Calculated properties

With PBE0, we obtain for NbInTlRbTe4 (I222) a calculated Eg (direct) of 2.343 eV. Measurements on Y2O3 (Ia-3) at ambient pressure find a band gap of 5.5 eV. With GGA-PBEsol, we obtain for Gd2S3-type Y2O3 (at 7.5 GPa) a calculated Eg (direct) of 2.585 eV. Calculations on WMo2S2Se4 (Cm) with r²SCAN yield a calculated Eg (direct) of 1.411 eV. With rSCAN, we obtain for TcNa2RbO4 (I-4) a calculated Eg (direct) of 1.239 eV. In experiments on InGaO3 (β-Ga2O3 type, C2/m), the band gap is 3.3 eV (approximate). Calculations on InGaO3 (Cmcm) with HSE yield a calculated Eg (direct) of 2.934 eV. With ωB97X, we obtain for Y2Se3 (C2/m) a calculated Eg (direct) of 6.996 eV. Calculations on ordered AlSb0.6As0.4 (Cm) (+2.25% biaxial strain in the (001) plane, other dimensions held) with GGA-PBEsol yield a calculated Eg (direct) of 1.019 eV. Calculations on Cd4BeSe3Te2 (Imm2) (on the lattice of BeZn4Se3Te2) with HSE yield a calculated Eg (direct) of 1.909 eV. Calculations on ordered InSe0.5S0.5 (Cm) (-1% uniaxial strain along [010]) with HSE06+D3(BJ) yield a calculated Eg (direct) of 2.217 eV. With TPSSh, we obtain for Ca2KRbP2 (P4mm) (on the lattice of RbKCa2As2) a calculated Eg (direct) of 2.212 eV. With evGW@r²SCAN, we obtain for PbCaK2O4 (P2/m) a calculated Eg (direct) of 3.343 eV. Calculations on ZrSn2S5Se (P3m1) with r²SCAN+D3(BJ) yield a calculated Eg (direct) of 1.505 eV.